Simulation summary

* Pnma Sr3SiO(010) on R-3c GaF3(01-12), fit 2: r²SCAN+rVV10 interfacial work of separation 2.47 J/m², shortest nearest-neighbor distance across the interface 1.87 Å, interfacial dipole -4.48 eV
* cubic ScSb(100)/rhombohedral RbDyS2(0001) junction: r²SCAN+rVV10 (remark: this method failed a lab check: work of separation) interfacial work of separation 0.253 J/m²
* Pt(111) on top of Si3N4(0001) (β-silicon nitride structure): r²SCAN+rVV10 (remark: this method failed its lab check) interfacial work of separation 2.44 J/m², work of adhesion (lesser of the work of separation and twice the metal surface energy) 2.44 J/m², Young's contact angle 81 °
* K(110) on top of Ni2B(101) (CuAl2 structure): r²SCAN+rVV10 interfacial work of separation 1.31 J/m², work of adhesion (lesser of the work of separation and twice the metal surface energy) 0.26 J/m², Young's contact angle 0 °, equilibrium interfacial distance d_0 2.31 Å
* Im-3m Nb(110) on F-43m NiMnSb(110): r²SCAN+rVV10 interfacial work of separation 3.33 J/m², shortest nearest-neighbor distance across the interface 2.58 Å, contact potential 0.0623 eV
* emplectite BiCuS2(001)/trigonal BaMg2Bi2(10-11) junction: r²SCAN+rVV10 interfacial work of separation 0.56 J/m², shortest nearest-neighbor distance across the interface 2.55 Å
* fcc Cu(100)/2H-AgAlO2(10-10) junction: r²SCAN+rVV10 (remark: this method failed a lab check: work of separation) interfacial work of separation 1.57 J/m²
* WC-type MoP(10-10)/orthorhombic ZnSiN2(010) junction: r²SCAN+rVV10 (remark: this method failed a lab check: work of separation) interfacial work of separation 1.39 J/m²
* CuAu(101) on top of PtSi(011) (MnP structure): r²SCAN+rVV10 interfacial work of separation 2.40 J/m², work of adhesion (lesser of the work of separation and twice the metal surface energy) 2.40 J/m², Young's contact angle 45 °, equilibrium interfacial distance d_0 1.85 Å
* cubic GaP(100)/cubic SrTe(100) junction: r²SCAN+rVV10 interfacial work of separation 0.51 J/m², shortest nearest-neighbor distance across the interface 2.72 Å, interfacial dipole 0.97 eV
* AlB2-type YSi2(10-11)/tetragonal AgTcO4(001) junction: r²SCAN+rVV10 (remark: this method failed a lab check: work of separation) interfacial work of separation 2.24 J/m²
* hexagonal CdSe(10-10)/tetragonal Sr4P2O(101) junction: r²SCAN+rVV10 interfacial work of separation 0.95 J/m², shortest nearest-neighbor distance across the interface 2.47 Å, interfacial dipole 2.62 eV
* orthorhombic PtF4(100)/ε-GaSe(0001) junction, lattice match 2: r²SCAN+rVV10 interfacial work of separation 0.435 J/m², shortest nearest-neighbor distance across the interface 2.78 Å
* cubic In2O3(110)/ferroelectric orthorhombic ZrO2(110) junction: r²SCAN+rVV10 interfacial work of separation 3.01 J/m², shortest nearest-neighbor distance across the interface 2.07 Å, interfacial dipole -0.16 eV
* hexagonal Nb4AlC3(0001)/orthorhombic PtO2(110) junction: r²SCAN+rVV10 (remark: this method failed a lab check: work of separation) interfacial work of separation 5.09 J/m²
* Cu(111) on top of AlF3(01−12) (rhombohedral trifluoride structure): r²SCAN+rVV10 (remark: this method failed a lab check: a work of adhesion's change between two substrates) interfacial work of separation 0.38 J/m², work of adhesion (lesser of the work of separation and twice the metal surface energy) 0.38 J/m², Young's contact angle 143 °
* tetragonal Rb2HgO2(001)/TiO2(100) [P4_2/mnm] junction: r²SCAN+rVV10 interfacial work of separation 0.338 J/m², shortest nearest-neighbor distance across the interface 2.87 Å, interfacial dipole -2.60 eV
* orthorhombic W2C(101)/cubic CsBr(110) junction: r²SCAN+rVV10 (remark: this method failed a lab check: work of separation) interfacial work of separation 0.78 J/m²
* Bi(0001) on top of LiCl(110) (rock salt structure): r²SCAN+rVV10 (remark: this method failed a lab check: a work of adhesion's change between two substrates) interfacial work of separation 0.21 J/m², work of adhesion (lesser of the work of separation and twice the metal surface energy) 0.21 J/m², Young's contact angle 110 °
* Rh(111) on top of Ti-ended Ti2SC(0001) (211 MAX structure): r²SCAN+rVV10 (remark: this method failed its lab check) interfacial work of separation 5.69 J/m², work of adhesion (lesser of the work of separation and twice the metal surface energy) 5.34 J/m², Young's contact angle 0 °
* orthorhombic TiSi(210)/tetragonal Fe2B(001) junction: r²SCAN+rVV10 interfacial work of separation 4.06 J/m², shortest nearest-neighbor distance across the interface 2.06 Å, contact potential -0.80 eV
* cubic Ge(100)/orthorhombic Rb2P3(011) junction: r²SCAN+rVV10 interfacial work of separation 1.15 J/m², shortest nearest-neighbor distance across the interface 2.40 Å, interfacial dipole 2.55 eV
* stack of two Zr2AsTe2 monolayers: r²SCAN+rVV10 (remark: this method failed a lab check: work of separation) work of adhesion 0.359 J/m²
* half-Heusler LiAlSi(110)/rhombohedral RbHoSe2(10-14) junction: r²SCAN+rVV10 interfacial work of separation 0.699 J/m², shortest nearest-neighbor distance across the interface 2.47 Å, interfacial dipole 0.880 eV
* SiC(111)B [F-43m]/orthorhombic InGaN2(100) [wurtzite (11-20)] junction: r²SCAN+rVV10 interfacial work of separation 3.04 J/m², shortest nearest-neighbor distance across the interface 1.52 Å, interfacial dipole 0.92 eV
* trigonal Te(10-10)/orthorhombic RuSb2(010) junction: r²SCAN+rVV10 interfacial work of separation 0.82 J/m², shortest nearest-neighbor distance across the interface 2.60 Å, interfacial dipole -0.35 eV
* P-6m2 NbN(10-10) on C2/m TiO(20-1): r²SCAN+rVV10 interfacial work of separation 4.09 J/m², shortest nearest-neighbor distance across the interface 1.99 Å, contact potential 2.68 eV
* I4/mmm Mn3Ga(001) on P4/mmm CoPt(001): r²SCAN+rVV10 interfacial work of separation 5.27 J/m², shortest nearest-neighbor distance across the interface 2.69 Å, contact potential -0.94 eV
* cubic GaSb(110)/half-Heusler YNiSb(110) junction, lattice match 2: r²SCAN+rVV10 interfacial work of separation 1.49 J/m², shortest nearest-neighbor distance across the interface 2.37 Å, interfacial dipole 0.803 eV
* rhombohedral InGaZnO4(11-20)/tetragonal MgF2(101) junction, lattice match 2: r²SCAN+rVV10 interfacial work of separation 0.709 J/m², shortest nearest-neighbor distance across the interface 1.91 Å, interfacial dipole -0.429 eV
* orthorhombic Pd7Se4(100)/AlB2-type YSi2(10-11) junction: r²SCAN+rVV10 interfacial work of separation 2.63 J/m², shortest nearest-neighbor distance across the interface 2.31 Å, contact potential 0.765 eV
* Cmc21 Y3GaO6(110) on Pnma CaMnO3(001): r²SCAN+rVV10 interfacial work of separation 2.33 J/m², shortest nearest-neighbor distance across the interface 1.97 Å, interfacial dipole -1.24 eV